DFT results

According to PBEsol, Pt4AgCdP in No. 123 has a cell volume of 109.5 Å³ and a number of atoms in the cell of 7.
According to rev-vdW-DF2, SO2 in No. 4 has a unit cell volume of 106.1 Å³ and a number of atoms in the cell of 6.
At the PBEsol level, brookite TiO2 in No. 61 shows a conventional cell volume (24 atoms) of 256.7 Å³ and a volume per atom of 10.70 Å³.
At the r2SCAN level, YGe2 in No. 63 shows a volume of the conventional unit cell (Z = 4) of 258.0 Å³.
According to HSE06, LiGeSbTe3 in P3m1 has a unit cell volume (Z = 1) of 166.9 Å³.
At the r2SCAN level, PbHfS3 in Pnma shows a unit-cell volume (20 atoms) of 485.8 Å³ and a volume per atom of 24.29 Å³.
At the r2SCAN level, SnGe3C10 in No. 160 shows a volume of the conventional unit cell (hexagonal axes) of 409.2 Å³ and a number of formula units Z of 3.
According to r2SCAN+SOC, MgZr4Ag in No. 123 has a volume of the unit cell (Z = 1) of 133.9 Å³ and a volume per atom of 22.32 Å³.
At the r2SCAN0 level, TmAu2 in No. 139 shows a unit cell volume of 118.9 Å³ and a number of atoms in the cell of 6.
According to PET-OMat-S (machine-learned potential), VCrMnSi in No. 216 has a unit cell volume (16 atoms) of 189.8 Å³ and a volume per atom of 11.86 Å³.
According to PBEsol, Te in No. 221 has a volume of the unit cell of 31.29 Å³ and a number of atoms in the cell of 1.
At the r2SCAN+rVV10 level, NbBe3 in No. 166 shows a volume of the conventional unit cell (hexagonal axes, Z = 9) of 377.3 Å³.
At the PBEsol level, LaRu2Si in No. 63 shows a cell volume of 296.6 Å³ and a number of formula units Z of 4.
At the r2SCAN level, Hf3In2N2 in No. 166 shows a unit cell volume (hexagonal axes, Z = 3) of 344.0 Å³.
At the r2SCAN level, ordered Hf0.25Zr0.75O2 in No. 71 shows a unit cell volume (24 atoms) of 306.9 Å³.
At the PBE0 level, CaY2BeO5 in No. 33 shows a volume of the conventional unit cell (36 atoms) of 400.0 Å³ and a volume per atom of 11.11 Å³.
According to PBE, Tl4SnTe2Se in No. 140 has a cell volume (Z = 4) of 1020 Å³.
According to r2SCAN+rVV10, ThPaPu2As4 in No. 10 has a unit cell volume of 203.4 Å³ and a number of formula units Z of 1.
At the r2SCAN level, AgCuZn4 in No. 123 shows a cell volume V of 99.78 Å³ and a number of formula units Z of 1.
According to PBEsol, B2Al3N3P2 in No. 160 has a cell volume V (hexagonal axes, 30 atoms) of 335.7 Å³.
At the r2SCAN+rVV10 level, IrGe in Pnma shows a cell volume of 123.6 Å³ and a number of formula units Z of 4.
According to PET-OMAD-S (machine-learned potential), B3AlN2Sb2 in Pmm2 has a volume of the unit cell (8 atoms) of 110.6 Å³ and a volume per atom of 13.82 Å³.
According to r2SCANh, NaCuU2V2O12 in P21 has a cell volume V (Z = 2) of 606.2 Å³.
At the r2SCAN+rVV10 level, Hf2SnC MAX phase shows a conventional cell volume (Z = 2) of 137.2 Å³.